DFT results

Crystal & Space group & Method & Result \\
\hline
ZnIr$_{2}$Se$_{4}$ & Fd$\bar{3}$m & DFT-r2SCAN & one-dimensional rms displacement of Zn atoms at 0 K 0.046 Å; one-dimensional rms displacement of Ir atoms at 0 K 0.027 Å; one-dimensional rms displacement of Se atoms at 0 K 0.036 Å \\
defect chalcopyrite zinc indium selenide & - & r2SCAN+rVV10 & one-dimensional rms displacement of Zn atoms at 0 K 0.050 Å; one-dimensional rms displacement of In atoms at 0 K 0.042 Å; one-dimensional rms displacement of Se atoms at 0 K 0.045 Å \\
ε-iron oxyhydroxide & Pmn2$_{1}$ & r2SCAN+U & one-dimensional rms displacement of Fe atoms at 0 K 0.039 Å; one-dimensional rms displacement of O atoms at 0 K 0.054 Å; one-dimensional rms displacement of H atoms at 0 K 0.118 Å \\
Sr$_{2}$YFe$_{3}$O$_{8}$ & P4/mmm & r2SCAN+U & one-dimensional rms displacement of Sr atoms at 0 K 0.041 Å; one-dimensional rms displacement of Y atoms at 0 K 0.036 Å; one-dimensional rms displacement of Fe atoms at 0 K 0.038 Å; one-dimensional rms displacement of O atoms at 0 K 0.059 Å \\
YZnAsO & R-3m & DFT-r2SCAN & one-dimensional rms displacement of Y atoms at 0 K 0.037 Å; one-dimensional rms displacement of Zn atoms at 0 K 0.047 Å; one-dimensional rms displacement of As atoms at 0 K 0.040 Å; one-dimensional rms displacement of O atoms at 0 K 0.057 Å \\
BaSr4S5 & Immm & r2SCAN+rVV10 & one-dimensional rms displacement of Ba atoms at 0 K 0.038 Å; one-dimensional rms displacement of Sr atoms at 0 K 0.043 Å; one-dimensional rms displacement of S atoms at 0 K 0.054 Å \\
V$_{4}$SiTe$_{4}$S$_{4}$ & F$\bar{4}$3m & DFT-r2SCAN & one-dimensional rms displacement of V atoms at 0 K 0.045 Å; one-dimensional rms displacement of Si atoms at 0 K 0.048 Å; one-dimensional rms displacement of Te atoms at 0 K 0.037 Å; one-dimensional rms displacement of S atoms at 0 K 0.052 Å \\
GeSi$_{2}$As$_{3}$ & C2/m & r2SCAN+rVV10 & one-dimensional rms displacement of Ge atoms at 0 K 0.042 Å; one-dimensional rms displacement of Si atoms at 0 K 0.050 Å; one-dimensional rms displacement of As atoms at 0 K 0.043 Å \\